DFT results

Hf₂Mg₂SrO₇ in #139 was studied in DFT (r2SCAN), where its minimum hafnium–oxygen bond distance d_min equals 2.03 Å, its minimum magnesium–oxygen bond distance d_min equals 2.08 Å and its minimum strontium–oxygen bond distance d_min equals 2.92 Å.

C₃H₁₀NO₅P in #14 was studied in r2SCAN + SOC, where its valence-band spin splitting equals 0.00 meV, its valence-band spin-splitting strength αv equals 0.00 eV Å, its conduction-band spin splitting equals 0.00 meV and its spin-splitting coefficient αCB equals 0.00 eV Å.

AgPt₂PdB in #123 was studied in DFT (r2SCAN), where its asymmetry parameter of the electric field gradient at Pd equals 0.00, its Ag-site Vzz equals -1.76 ×10²¹ V/m² and its asymmetry parameter of the electric field gradient at Ag equals 0.00.

Within DFT (PBEsol), MgTi2Ni3 in P4/mmm is found to have a V/N of 13.6 Å³/atom.

Within HISS+SOC, ordered Si₀.₅Ge₀.₅S₂ in #88 is found to have a calculated band gap of 2.74 eV.

Zr_Y in A-type Y₂O₃ was studied in r2SCAN with HSE06 band edges, where its number of unpaired electrons in the +1 charge state equals 0.00, its number of unpaired electrons in the 0 charge state equals 1 and its number of unpaired electrons in the -1 charge state equals 0.00.

Within DFT (r2SCAN), BaMg2(PO4)2 in R-3 (at 600 K) is found to have an a-axis κph within one 100 nm crystallite of 3.0 W/(m·K), a lattice thermal conductivity along the b axis within a single 100 nm grain of 3.0 W/(m·K) and a lattice thermal conductivity along the c axis within a single 100 nm grain of 1.1 W/(m·K).

Cd₄Mg₄S₂AsTe₅ in #1 (dopants close together) was studied in DFT (r2SCAN), where its minimum distance between the two arsenic atoms equals 2.625 Å.

Within PBE+U, La3CrReO9 in P-1 is found to have a V/N of 14.2 Å³/atom.

PdAcI in #166 was studied in r2SCAN+rVV10, where its Pd 4d orbital occupancy per atom equals 9.3, its occupied Pd 4d band centre relative to the VBM equals -2.90 eV, its Ac 6d orbital occupancy per atom equals 1.9, its Ac 5f orbital occupancy per atom equals 0.3, its occupied Ac 5f band centre relative to the VBM equals -2.85 eV and its I 5p orbital occupancy per atom equals 5.2.

Within DFT (r2SCAN), MgH₂F₄ in #70 is found to have a minimum hydrogen–fluorine bond distance d_min of 1.14 Å and a minimum magnesium–fluorine bond distance d_min of 2.05 Å.

Within HISS, tetragonal zircon VBiO₄ ((001) biaxial strain, ε = -0.8%) is found to have a calculated minimum vertical band gap of 4.140 eV.